Computed values

## tetragonal MnFe2Co [No. 99]
GGA-PBEsol results
unit cell volume (4 atoms): 43.53 Å³
volume per atom: 10.88 Å³

## tetragonal TiTaVO6 [No. 113]
r²SCAN results
unit cell volume: 194.8 Å³
number of formula units Z: 2

## tetragonal Pr2Bi [No. 139]
r2SCAN+rVV10 results
unit cell volume: 390.8 Å³
number of atoms in the cell: 12
volume per atom: 32.57 Å³

## tetragonal SiO2 (silica) [No. 141]
GGA-PBE results
unit cell volume: 107.4 Å³
number of formula units Z: 4

## Sc2Hf5N8 [I4/mmm]
r²SCAN results
unit cell volume (Z = 2): 362.7 Å³

## MnPd5P [P4/mmm]
PET-OMat-S (machine-learned potential) results
unit cell volume: 106.3 Å³
number of atoms in the cell: 7

## tetragonal Cr5W2 [No. 139]
GGA-PBEsol results
unit cell volume: 175.7 Å³
number of atoms in the cell: 14
volume per atom: 12.55 Å³

## rhombohedral MgVO3 [No. 161]
r²SCAN results
unit cell volume (hexagonal axes, Z = 6): 294.9 Å³

## cubic AsTeBr [No. 216]
r2SCAN+rVV10 results
unit cell volume (Z = 16): 1421 Å³

## rhombohedral K4LaTb3Se8 [No. 166]
r2SCAN+rVV10 results
unit cell volume (hexagonal axes): 1414 Å³
number of atoms in the cell: 48

## alpha-Ti [P63/mmc]
PET-OMat-S (machine-learned potential) results
unit cell volume (2 atoms): 34.64 Å³

## cubic Li2PdIn [No. 216]
SCAN results
unit cell volume: 252.3 Å³
number of atoms in the cell: 16

## MnTe [Cmc21]
GGA-PBEsol results
unit cell volume (8 atoms): 232.3 Å³
volume per atom: 29.03 Å³

## cubic Sn6SiO8 [No. 216]
GGA-PBEsol results
unit cell volume: 1090 Å³
number of atoms in the cell: 60

## rhombohedral Pt3CuSi6 [No. 166]
r²SCAN results
unit cell volume (hexagonal axes, Z = 3): 472.6 Å³
volume per atom: 15.75 Å³

## Tl2Ba2CuO6 [I4/mmm]
GGA-PBE results
unit cell volume: 364.0 Å³
number of atoms in the cell: 22